Compound & Space group & System & Theory & Remark & Result \\
\hline
Al2BPAs2 & P3m1 & - & MACE-MPA-0 (machine-learned potential) & - & lowest optical phonon at the zone centre (negative if imaginary) 70.16 cm⁻¹ \\
hexagonal TiB$_{2}$ & - & biaxially strained by +2.4% in the (10$\bar{1}$0) plane, cell otherwise fixed & GGA-PBEsol & - & lowest optical phonon at the zone centre (negative if imaginary) 477.5 cm⁻¹ \\
NiFe$_{2}$Cr & P4/mmm & at 2.5 GPa & r2SCAN meta-GGA & doubtful & lowest optical phonon at the zone centre (negative if imaginary) 195.8 cm⁻¹ \\
Zn$_{2}$HgTe$_{3}$ & Imm2 & - & GGA-PBEsol & - & lowest optical phonon at the zone centre (negative if imaginary) 30.91 cm⁻¹ \\
ZnNiPtHf & F$\bar{4}$3m & ε$_{biax}$ = +1% in the (111) plane & HSE06 hybrid DFT & - & lowest optical phonon at the zone centre (negative if imaginary) 92.02 cm⁻¹ \\
HgMg3S2Te2 & P3m1 & - & MACE-MPA-0 (machine-learned potential) & - & lowest optical phonon at the zone centre (negative if imaginary) 27.28 cm⁻¹ \\
MgTa2O6 & C2/m & - & MACE-MPA-0 (machine-learned potential) & - & lowest optical phonon at the zone centre (negative if imaginary) -96.54 cm⁻¹ \\
SnCr$_{2}$CdO$_{6}$ & R3 & - & GGA-PBEsol & - & lowest optical phonon at the zone centre (negative if imaginary) 110.5 cm⁻¹ \\
RuRb$_{2}$Br$_{6}$ & Fm$\bar{3}$m & - & GGA-PBEsol & - & lowest optical phonon at the zone centre (negative if imaginary) 27.50 cm⁻¹ \\
AlAg$_{2}$MgBa & Imm2 & - & GGA-PBEsol & - & lowest optical phonon at the zone centre (negative if imaginary) 66.41 cm⁻¹ \\
Y$_{4}$GaInSb$_{6}$ & Cm & - & GGA-PBEsol & - & lowest optical phonon at the zone centre (negative if imaginary) 17.00 cm⁻¹ \\
Os4Al3Si & P4/mmm & - & PET-OMat-S (machine-learned potential) & - & lowest optical phonon at the zone centre (negative if imaginary) 67.56 cm⁻¹ \\
LiCsS & P4/nmm & - & PET-OMAD-S (machine-learned potential) & - & lowest optical phonon at the zone centre (negative if imaginary) 62.65 cm⁻¹; mean lattice thermal conductivity at 300 K 1.915 W/(m K); lattice thermal conductivity across the c axis at 300 K 2.346 W/(m K); lattice thermal conductivity along the c axis at 300 K 1.052 W/(m K); mean lattice thermal conductivity at 300 K with a single isotope of each element 1.925 W/(m K) \\
Lu$_{2}$OSeF$_{2}$ & R$\bar{3}$m & - & r2SCAN meta-GGA & - & lowest optical phonon at the zone centre (negative if imaginary) 53.80 cm⁻¹; mean electronic relative permittivity 4.629; long-wavelength refractive index (mean over directions) 2.151; birefringence (extraordinary less ordinary index) -0.068 \\
LuFr$_{3}$F$_{6}$ & I4/m & - & GGA-PBEsol & - & lowest optical phonon at the zone centre (negative if imaginary) -27.39 cm⁻¹; mean electronic relative permittivity 2.445; long-wavelength refractive index (mean over directions) 1.564; birefringence (extraordinary less ordinary index) 0.016 \\
SnV$_{2}$ & I4/mmm & at 6 GPa & MACE-MPA-0 (machine-learned potential) & - & lowest optical phonon at the zone centre (negative if imaginary) 172.8 cm⁻¹ \\